amorphous Ga43Sn40Zn17 oxide by r2SCAN+rVV10 (remark: a learned potential made the glass; this method failed its lab check; its conductivities tend to be low) → Allen-Feldman thermal conductivity (600 K) 0.937 W/(m K)